Calculated properties

formula & space group & method & result \\
\hline
H$_{2}$MgO$_{2}$ & #8 & r2SCAN+D3(BJ)-ATM & volume of the unit cell (Z = 4) 153.2 Å³ \\
MgSiO3 post-perovskite & Cmcm & r2SCAN+rVV10 & volume of the unit cell 161.2 Å³; number of formula units Z 4; volume per atom 8.060 Å³ \\
InGeTe3 & R-3 & rVV10 & volume of the unit cell (hexagonal axes, 30 atoms) 987.0 Å³ \\
layered perovskite strontium pyroniobate & #36 & r2SCAN+rVV10 & volume of the unit cell (Z = 4) 602.4 Å³; volume per atom 13.69 Å³ \\